Simulation summary

| Formula | Space group | System | Method | Electronic specific-heat coefficient γ [mJ/(mol K²)] |
|---|---|---|---|---|
| Fe-Ga compound FeGa₄ | P4/mmm, No. 123 | - | PBEsol+DMFT | 31.415 |
| titanium silver boride TiAgB | Cmcm, No. 63 | - | PBEsol+DMFT | 3.612 |
| rhodium copper telluride RhCuTe₄ | P2/m, No. 10 | - | PBEsol+DMFT | 4.896 |
| Ti-Os-Fe-Al compound TiOsFeAl | F4̄3m, No. 216 | (001) biaxial strain, ε∥ = +3.6%, ε⊥ = 0 | PBEsol+DMFT | 16.248 |
| ruthenium aluminum gallium boride Ru₆Al₂GaB₆ | C2/m, No. 12 | lattice fixed to that of Fe₆Al₂GaB₆ | PBEsol+DMFT | 21.62 |
| Sr2Co3Sb4 | P-4m2 | - | PBEsol+DMFT | 51.228 |
| Co-Al compound CoAl₇ | Fm3̄m, No. 225 | - | PBEsol+DMFT | 10.784 |
| TaNi2Ga | P4/mmm | - | PBEsol+DMFT | 6.976 |